DFT results

Hg₃S₂Te (I4̄m2) by PBEsol (remark: metallic, and in good metals electrons carry most of the heat; the lattice part leaves out scattering by electrons, so may be too high) -> minimum optical phonon frequency ω_min at the Γ point (imaginary modes negative) 17.27 cm-1, orientation-averaged phonon thermal conductivity at 300 K 0.571 W/mK, phonon thermal conductivity perpendicular to the c-axis at 300 K 0.650 W/mK, directionally averaged lattice thermal conductivity at 300 K without isotope scattering 0.572 W/mK
Ti₅In (P6̄2m), -1% isotropic strain within the (0001) plane by HSE06 -> minimum optical phonon frequency ω_min at the Γ point (imaginary modes negative) 120.3 cm-1
NaAuF₂ (P6₃/mmc) by vdW-DF -> minimum optical phonon frequency ω_min at the Γ point (imaginary modes negative) -44.98 cm-1
BaMgZnAl (F-43m), at 1.5 GPa by WC -> minimum optical phonon frequency ω_min at the Γ point (imaginary modes negative) 110.5 cm-1